LiAg<sub>3</sub>V<sub>4</sub>O<sub>12</sub> [Cm] by PBE+U → unit-cell volume (Z = 2) 506.0 Å³, volume per atom 12.65 Å³
La3ScP4 [Pm-3m] by PBEsol → cell volume (8 atoms) 198.6 Å³
tetragonal Rh2NdSi2 [I4/mmm, no. 139] by r2SCAN → unit cell volume 169.6 Å³, number of atoms in the cell 10
KNa<sub>3</sub>Li<sub>4</sub>(O<sub>2</sub>)<sub>4</sub> [P-3m1] by r2SCAN → unit cell volume (16 atoms) 170.7 Å³
orthorhombic SrMoO<sub>3</sub> by PET-OMat-S (machine-learned potential) → volume of the unit cell 265.8 Å³, number of formula units Z 4
Zr<sub>2</sub>TaNbN<sub>4</sub> [P-6m2] by MACE-MPA-0 (machine-learned potential) → unit cell volume 91.09 Å³, number of atoms in the cell 8
CrF3 [I4132] by r²SCAN+U+rVV10 → unit cell volume 575.0 Å³, number of atoms in the cell 32
ZrTiNbN<sub>3</sub> [P3m1] by vdW-DF3-opt1 → unit cell volume (Z = 1) 63.89 Å³
LaCo<sub>4</sub>Al [Cmmm] by SevenNet-l3i5 (machine-learned potential) → unit cell volume (Z = 2) 178.2 Å³
CaMgCo<sub>3</sub>O<sub>8</sub> [Cm] by PBEsol → unit cell volume 267.1 Å³, number of formula units Z 2
B5P3As2 [R3m] by PBEsol → volume of the conventional unit cell (hexagonal axes) 371.1 Å³, number of formula units Z 3
FeNiBe<sub>4</sub> [P4/mmm] by r2SCAN → conventional cell volume (6 atoms) 52.26 Å³
Sr<sub>2</sub>Bi<sub>2</sub>O<sub>4</sub>BrCl [Amm2] by SevenNet-l3i5 (machine-learned potential) → unit cell volume 432.6 Å³, number of formula units Z 2
Y6InAgZn4 [I4/mmm] by LDA → volume of the unit cell 522.4 Å³, number of formula units Z 2
BiSbSe<sub>2</sub>Te [R3m] by PBE+D3(BJ) → conventional cell volume (hexagonal axes) 433.2 Å³, number of formula units Z 3
GaInNAs [P3m1] by PBEsol → cell volume V 75.40 Å³, number of atoms in the cell 4
HfNbV<sub>4</sub> [F-43m] by HISS+SOC → conventional cell volume (24 atoms) 365.4 Å³
BSe [F-43m] by LDA → unit cell volume 114.0 Å³, number of formula units Z 4
HgPbSe2 [Pmc21] by AM05 → cell volume 265.7 Å³, number of atoms in the cell 8
Ti<sub>3</sub>Pt<sub>2</sub>NiSi<sub>3</sub> [P3m1] by PET-OMat-S (machine-learned potential) → unit cell volume 146.2 Å³, number of formula units Z 1, volume per atom 16.24 Å³
Ir<sub>2</sub>GaSn<sub>2</sub> [P6<sub>3</sub>/mmc] by r2SCAN → cell volume (10 atoms) 196.4 Å³
LaScS<sub>3</sub> [Pnma] by r²SCAN+rVV10 → cell volume V 452.2 Å³, number of atoms in the cell 20
TaWMoSi6 [Cm] by PBEsol → unit cell volume 246.9 Å³, number of atoms in the cell 18
ThIr2Ge2 [I4/mmm] by r2SCAN → volume of the conventional unit cell 181.9 Å³, number of atoms in the cell 10